DFT results

Calculations on FeCrAs in P6̄2m with DFT-PBE (remark: not the ground state) yield a unit-cell volume (Z = 3) of 116.6 Å³. Calculations on Sn₃CuAu₂ in C2/m with DFT (r2SCAN) yield a unit cell volume (24 atoms) of 515.2 Å³. Calculations on TiNbO4 in Cmmm with DFT-PBEsol yield a cell volume V of 132.1 Å³ and a number of atoms in the cell of 12. With SCAN+rVV10, we obtain for FeHf₆Se₂ in P6̄2m a cell volume of 162.9 Å³ and a number of atoms in the cell of 9. With rev-vdW-DF2, we obtain for GeBiSbTe4 in R3m a conventional cell volume (hexagonal axes, 21 atoms) of 667.8 Å³. Calculations on SnMg₃Te₂I₄ in R3̄m with r²SCAN+rVV10 yield a volume of the conventional unit cell (hexagonal axes, Z = 3) of 975.3 Å³ and a volume per atom of 32.51 Å³. With DFT (r2SCAN), we obtain for Nb₂TiMg in Ibam a unit cell volume (128 atoms) of 2424 Å³. Calculations on CsLiSi2O5 in P21 with DFT (r2SCAN) yield a unit cell volume of 257.2 Å³ and a number of formula units Z of 2. Calculations on yttrium monoaluminate in R32 with DFT (LDA) yield a unit cell volume (hexagonal axes, Z = 6) of 331.9 Å³ and a volume per atom of 11.06 Å³. Calculations on Tl₅Na₃S₈ in P422 with DFT (r2SCAN) yield a unit-cell volume of 387.7 Å³ and a number of formula units Z of 1. Calculations on cubic potassium zinc trifluoride with PET-OMAD-S (machine-learned potential) yield a unit cell volume (Z = 1) of 66.62 Å³. With DFT (r2SCAN), we obtain for pyrite-type manganese diselenide in Pa3̄ a cell volume V of 262.9 Å³, a number of atoms in the cell of 12 and a volume per atom of 21.91 Å³. Calculations on dinickel boride in I4/mcm with BEEF-vdW yield a conventional cell volume of 106.4 Å³ and a number of formula units Z of 4. With WC, we obtain for NiCu in P-6m2 a cell volume (Z = 1) of 21.63 Å³. With DFT-PBEsol, we obtain for In₂GeO in I4̄2d a unit cell volume (Z = 4) of 345.4 Å³. Calculations on aluminium antimonide in P4₂/mnm with hybrid DFT (HSE06) yield a unit cell volume (Z = 4) of 247.4 Å³. Calculations on MnTlLi₂Br₆ in P1̄ with PET-OMat-S (machine-learned potential) yield a unit cell volume of 309.5 Å³ and a number of atoms in the cell of 10. Calculations on NiReNb₁₀ in I4/mmm with DFT (LDA) yield a unit cell volume (24 atoms) of 392.9 Å³. With DFT (r2SCAN), we obtain for Pb₂Ba₃O₇ in I4/mmm a cell volume (Z = 2) of 405.8 Å³ and a volume per atom of 16.91 Å³. With DFT-PBEsol, we obtain for NiV₂ in I4/mcm a cell volume (12 atoms) of 148.4 Å³. Calculations on Al₃GaSbAs₃ in P3m1 with DFT (r2SCAN) yield a unit cell volume of 195.5 Å³ and a number of atoms in the cell of 8. Calculations on MgSc₂O in R3̄m with r²SCAN+rVV10 yield a conventional cell volume (hexagonal axes) of 205.3 Å³ and a number of formula units Z of 3. Calculations on Na2ThF6 in P-3 with DFT (r2SCAN) yield a unit cell volume of 240.3 Å³, a number of atoms in the cell of 18 and a volume per atom of 13.35 Å³. With rev-vdW-DF2, we obtain for moncheite (platinum ditelluride) a cell volume V (Z = 1) of 75.27 Å³. Calculations on TaTiNa₂O₅F in Pc with DFT (r2SCAN) yield a unit-cell volume of 228.6 Å³, a number of atoms in the cell of 20 and a volume per atom of 11.43 Å³. With DFT (LDA), we obtain for Ni₂Rh₂AsP in P4mm a cell volume V of 72.50 Å³ and a number of formula units Z of 1. Calculations on CdCu₂SiSe₂Te₂ in C2 with MS-PBEl yield a unit cell volume of 403.3 Å³, a number of atoms in the cell of 16 and a volume per atom of 25.21 Å³. Calculations on Sc₄GeTe₃ in Pm3̄m with DFT-PBEsol yield a volume of the unit cell of 187.3 Å³, a number of formula units Z of 1 and a volume per atom of 23.42 Å³. With N12, we obtain for Ac₂CdO₄ in I4/mmm a unit cell volume of 231.2 Å³ and a number of atoms in the cell of 14. Calculations on fluorite-type PtSn2 in Fm-3m with PET-OMAD-S (machine-learned potential) yield a volume of the unit cell of 268.2 Å³ and a number of formula units Z of 4. With TM, we obtain for Mo₄Ta₂B₃C in Amm2 a unit cell volume of 231.4 Å³ and a number of atoms in the cell of 20. Calculations on NbTi₃KO₉ in Pmn2₁ with DFT (r2SCAN) yield a unit cell volume (28 atoms) of 360.9 Å³.